First-principles data

Zr2CuH (I-4m2) by DFT (r2SCAN) -> enthalpy of formation -0.27 eV per atom